First-principles data

Zn2N (R-3m) by PET-MAD, harmonic, on a structure that the potential relaxed and DFT didn't -> zero-point energy by a learned potential 49.1 meV per atom, vibrational entropy at 298 K by a learned potential 83.4 J/(mol K)